DFT results

MnPdVSe4 (space group Cm) by r²SCAN → mean atomic volume 20 Å³/atom
AgSnTeO6 (space group C2/c) by r²SCAN → mean on-site interatomic force constant (IFC) for Ag 137 N/m, mean on-site interatomic force constant (IFC) for Sn 413 N/m, mean on-site interatomic force constant (IFC) for Te 681 N/m, mean on-site interatomic force constant (IFC) for O 227 N/m
LaAg2In3 (space group Immm) by r²SCAN → number of 5s electrons per indium atom in filled states 1.2, In 5s-band center vs. E_F (occupied states) -5.48 eV, number of 5p electrons per indium atom in filled states 2.1, In 5p-band center vs. E_F (occupied states) -2.66 eV
LaY3Pd2 (space group Pmc21) by r²SCAN → Y–Pd nearest-neighbor distance 2.80 Å, La–Pd nearest-neighbor distance 2.82 Å
Hg5SSeTe3 (space group Cm) by SevenNet-0 (machine-learned potential) → compression modulus 35 GPa
CuAsS2 (space group Pnma) by r2SCAN+rVV10 → As–S nearest-neighbor distance 2.23 Å, Cu–S nearest-neighbor distance 2.24 Å
CuAgSb (space group I4/mmm) by r²SCAN → Cu–Ag nearest-neighbor distance 2.71 Å, Cu–Sb nearest-neighbor distance 2.74 Å
ordered Ge0.75Si0.25 (space group P-4m2), +3% uniaxial strain along [001] by r²SCAN → mean atomic volume 22 Å³/atom
Bi(01-12) on top of β-MoTe2(001) by r2SCAN+rVV10 → work of interfacial separation 0.43 J/m2, closest atomic contact across the interface 3.48 Å, work function of Bi minus that of MoTe2 -0.66 eV
LiCeO2 (space group P21/c), at 300 K by r2SCAN+U → Λ_median of heat-carrying phonons 22 nm, median velocity of the phonons responsible for heat conduction 3.0 km s⁻¹, median lifetime of heat-carrying phonons 6.9 ps
Ca2Ti2SnSiO10 (space group C2), +0.75% biaxial strain in the (010) plane by rigid-ion Morse (force field) → frequency of the lowest Γ-point optical mode (negative values denote imaginary frequencies) -33.41 1/cm
La10C4I15 (space group P-1) by r2SCAN+rVV10 → average net Bader charge per La atom 1.61 e, average net Bader charge per C atom -1.41 e, average net Bader charge per I atom -0.70 e
C28H32N6 (space group P-1) by r2SCAN+rVV10 → m_e* 7.80 mₑ
Sc2Co6B (space group Fm-3m), neutral V_B center, 36-atom cell, from the pure elements by GGA-PBEsol → formation energy 2.3 eV
Rb2LiAgThO4 (space group Cm) by SG4 → θ_D from the mean sound velocity 241.7 K
Ba2SrAlGe2 (space group Ibam) by r²SCAN → theoretical density 4.45 g/cm^3